Computed values

r2SCAN + spin-orbit coupling run on chalcopyrite SnZnAs2 (I-42d), holes (remark: The undoped crystal's own electrons and holes change the coefficient by 10 μV/K or more up to 10¹⁸ per cm³ at 600 K and up to 10¹⁹ at 900 K, and the second set's often at heavier doping and lower temperature too. Those values, of which some even have their sign reversed, hang on the gap, and on giving electrons and holes the same relaxation time. r2SCAN usually makes a gap too narrow. HSE06 gives these bands a gap of 0.71 eV) finished: (S²σ/τ)_max at T = 300 K subject to abs(S) ≥ 100 μV/K = 6.1 ×10¹⁰ W/(m K² s), (S²σ/τ)_max at T = 600 K subject to abs(S) ≥ 100 μV/K = 28 ×10¹⁰ W/(m K² s)
r2SCAN + spin-orbit coupling run on sulvanite Cu3NbS4 (P-43m), electrons finished: largest ratio of power factor to scattering time at 300 K = 14 ×10¹⁰ W/(m K² s), largest ratio of power factor to scattering time at 600 K = 33 ×10¹⁰ W/(m K² s), largest ratio of power factor to scattering time at 900 K = 43 ×10¹⁰ W/(m K² s)
HSE06 + spin-orbit coupling run on monoclinic ScBiAg2S4 (P2/m), holes finished: largest ratio of power factor to scattering time at 300 K = 21 ×10¹⁰ W/(m K² s), largest ratio of power factor to scattering time at 600 K = 57 ×10¹⁰ W/(m K² s), largest ratio of power factor to scattering time at 900 K = 88 ×10¹⁰ W/(m K² s)
HSE06 + spin-orbit coupling run on Ag3Bi3SnSe8 (R-3m), electrons finished: (S²σ/τ)_max at T = 300 K subject to abs(S) ≥ 100 μV/K = 10 ×10¹⁰ W/(m K² s)
HSE06 + spin-orbit coupling run on Zn2SnSiN4 (I-4), electrons finished: largest ratio of power factor to scattering time at 300 K = 2.0 ×10¹⁰ W/(m K² s), largest ratio of power factor to scattering time at 600 K = 5.5 ×10¹⁰ W/(m K² s), largest ratio of power factor to scattering time at 900 K = 9.8 ×10¹⁰ W/(m K² s)
HSE06 + spin-orbit coupling run on rhombohedral GeSb2Se4 (R3m), conduction electrons finished: (S²σ/τ)_max at T = 300 K subject to abs(S) ≥ 100 μV/K = 1.6 ×10¹⁰ W/(m K² s), (S²σ/τ)_max at T = 600 K subject to abs(S) ≥ 100 μV/K = 32 ×10¹⁰ W/(m K² s)
HSE06 + spin-orbit coupling run on tetragonal Al4SrSb2O12 (I4/m), conduction electrons finished: largest ratio of power factor to scattering time at 300 K = 2.7 ×10¹⁰ W/(m K² s), largest ratio of power factor to scattering time at 600 K = 7.3 ×10¹⁰ W/(m K² s), largest ratio of power factor to scattering time at 900 K = 13 ×10¹⁰ W/(m K² s)
HSE06 + spin-orbit coupling run on monoclinic Cu2SiSe3 (Cc), holes finished: largest ratio of power factor to scattering time at 300 K = 12 ×10¹⁰ W/(m K² s), largest ratio of power factor to scattering time at 600 K = 33 ×10¹⁰ W/(m K² s), largest ratio of power factor to scattering time at 900 K = 51 ×10¹⁰ W/(m K² s)